Q: What does r2SCAN give for monoclinic CsGeH$_{3}$ (space group No. 11)?
A: The unit-cell volume (Z = 2) is 218.4 Å³.

Q: What does r2SCAN give for orthorhombic TlBa$_{4}$SbO$_{8}$ (space group No. 65)?
A: The unit-cell volume (28 atoms) is 481.9 Å³.

Q: What does PET-MAD-S 1.6 (machine-learned potential) give for orthorhombic AuAg$_{9}$In$_{2}$ (space group No. 65)?
A: The unit-cell volume is 433.7 Å³, the number of formula units Z is 2 and the volume per atom is 18.07 Å³.

Q: What does r2SCAN+D4 give for triclinic S$_{6}$O$_{18}$ (space group No. 2)?
A: The unit-cell volume is 321.1 Å³, the number of atoms in the cell is 24 and the volume per atom is 13.38 Å³.

Q: What does r2SCAN give for monoclinic Nb$_{6}$C$_{5}$?
A: The unit-cell volume (Z = 2) is 269.1 Å³.

Task: estimate the r2SCAN result for rhombohedral Ti$_{2}$V$_{3}$Cu (space group No. 166).
Answer: unit-cell volume (hexagonal axes, Z = 3) 257.9 Å³

Task: estimate the LDA result for MgLiCuSiSTe3 (space group P1).
Answer: unit-cell volume (Z = 1) 199.8 Å³

Q: What does PBEsol give for tetragonal WCu$_{6}$Sn (space group No. 123)?
A: The unit-cell volume is 105.5 Å³ and the number of atoms in the cell is 8.

Task: estimate the r2SCAN result for hexagonal ZrTaNb$_{2}$N$_{4}$ (space group No. 187).
Answer: unit-cell volume 87.62 Å³ and number of formula units Z 1

Q: What does r2SCAN give for ScTi2N3 (space group Immm)?
A: The unit-cell volume (12 atoms) is 120.2 Å³ and the volume per atom is 10.02 Å³.

Task: estimate the HSE06 result for orthorhombic Sr$_{2}$AuAl (space group No. 38).
Answer: unit-cell volume 258.4 Å³, number of atoms in the cell 8 and volume per atom 32.30 Å³

Q: What does PET-MAD-S 1.6 (machine-learned potential) give for orthorhombic Cd$_{5}$S$_{4}$Se (space group No. 44)?
A: The unit-cell volume is 520.2 Å³ and the number of formula units Z is 2.